First-principles data

Within DFT (PBEsol), orthorhombic RuB in Immm, No. 71 is found to have a unit-cell volume of 80.92 Å³ and a number of formula units Z of 4.
ilmenite-type LiNbO$_3$ was studied in r²SCAN+D3(BJ)-ATM, where its unit-cell volume (hexagonal axes, Z = 6) equals 329.9 Å³.
Within PET-OMat-S (machine-learned potential), chalcostibite CuSbS$_2$ is found to have a unit-cell volume of 339.5 Å³ and a number of formula units Z of 4.
Ge7C in P-43m was studied in DFT-LDA, where its unit-cell volume equals 150.8 Å³, its number of formula units Z equals 1 and its volume per atom equals 18.85 Å³.
Within SevenNet-0 (machine-learned potential), KLaTiNbO6 in F-43m is found to have a unit-cell volume of 512.7 Å³, a number of atoms in the cell of 40 and a volume per atom of 12.82 Å³.
MgCd2WO6 in R3 was studied in PET-MAD-S 1.6 (machine-learned potential), where its unit-cell volume (hexagonal axes, Z = 3) equals 348.0 Å³.
monoclinic VSCl in C2/m, No. 12 was studied in DFT-LDA, where its unit-cell volume (Z = 4) equals 205.4 Å³.
cubic SnS$_2$ in Fd-3m, No. 227 was studied in hybrid DFT (HSE06), where its unit-cell volume (48 atoms) equals 1133 Å³ and its volume per atom equals 23.60 Å³.
Within DFT (r2SCAN), Sr3YS4 in R-3m is found to have a unit-cell volume (hexagonal axes) of 613.0 Å³, a number of atoms in the cell of 24 and a volume per atom of 25.54 Å³.
Within DFT (r2SCAN), orthorhombic RuNb$_2$O$_6$ in Pbcn, No. 60 is found to have a unit-cell volume (Z = 4) of 406.8 Å³.
Ca2NiIn in P4/mmm was studied in hybrid DFT (HSE06), where its unit-cell volume (4 atoms) equals 97.24 Å³.
Within r²SCAN+rVV10, monoclinic BaP$_3$ in P2$_1$/c, No. 14 is found to have a unit-cell volume of 399.4 Å³ and a number of formula units Z of 4.
argyrodite Li$_6$PO$_5$Cl was studied in r²SCAN+D4, where its unit-cell volume equals 546.7 Å³ and its number of atoms in the cell equals 52.
tetragonal Ag$_2$PdSiO$_4$ in I-4m2, No. 119 was studied in DFT (PBEsol), where its unit-cell volume equals 186.7 Å³ and its number of atoms in the cell equals 16.
Within DFT (r2SCAN), Ga2Te5 in C2/m is found to have a unit-cell volume (Z = 2) of 431.5 Å³.
half-Heusler HfNiSn in F-43m was studied in r²SCANh, where its unit-cell volume (Z = 4) equals 223.1 Å³ and its volume per atom equals 18.59 Å³.